Calculated properties

Crystal, Symmetry, Functional, Remark, Magnetic moment [μB/formula unit]
cadmium orthogermanate (Cd2GeO4), "Pna21, #33", r²SCAN+rVV10, -, 0.00
CuSc2Si2, "C2/m, #12", r2SCAN, the magnetic order is undecided, 0.42
Cs3CuO3, P-1, r2SCAN, -, 0.00
IrCuKBr6, "C2, #5", r²SCAN+rVV10, -, 1.00
PuLi2GeSe4, "P2/m, #10", r2SCAN, -, 0.00
La4Ir, Cmce, r2SCAN, -, 0.69
Na5NiO5C, "Pmm2, #25", r2SCAN, -, 0.00
Pd4NiSr, "P-6m2, #187", r2SCAN, the magnetic order is undecided, 0.00
RbNpO5C, "Pmn21, #31", r2SCAN, -, 2.0
BaRh3Ga2, P6/mmm, r2SCAN, -, 0.00
Sn2ZnSrO6, "P42/nmc, #137", r²SCAN+rVV10, -, 0.00
Pt3Tm, "Pm-3m, #221", SCAN, 4f moments left out, 0.00
copper chromite (CuCr2O4), "Imma, #74", revPBE, -, 0.00
tetragonal pentatungsten trisilicide, -, r2SCAN, -, 0.00
CaCs2SiO4, "P21/m, #11", r2SCAN, -, 0.00
VPtS4, P2/m, LDA, another spin order may be lower, 1.07
PtBa2O3, "Immm, #71", r2SCAN, -, 0.00
Cd2AuI7, I212121, PBE, -, 0.00
Pt8PSe7, "R3m, #160", r2SCAN, -, 0.00
Cu3MgScSe4, P-43m, r2SCAN, -, 0.00
Mg2GeS4, "Cmcm, #63", r2SCAN, -, 0.00
ScSBr, "Pmmn, #59", PBE, -, 0.00
wolframite-type gallium niobate, -, HSEsol, -, 0.00
Cr3WO8, "Pm, #6", revPBE, another spin order may be lower, 7.52
K2CdSn, Cmcm, r2SCAN, -, 0.00
Cs2PtO2, I4/mmm, r²SCAN+rVV10, -, 0.00
MnRhTe, F-43m, HSE06, -, 4.22
Ca3Co4Ge4, I-43m, r2SCAN, -, 0.00
MnLi5N4, "P-4m2, #115", r2SCAN, -, 0.00
Pd6MnZr, "P4/mmm, #123", LDA, other calculations of this phase find no net moment, 4.07
Rh2MnLu, "Pmmm, #47", PBEsol, -, 0.00
KCoO3, P63/mmc, r2SCAN, -, 2.0